DFT results

According to r2SCAN, Li3ScBi2 [P-3m1] has a unit cell volume (6 atoms) of 126.6 Å³.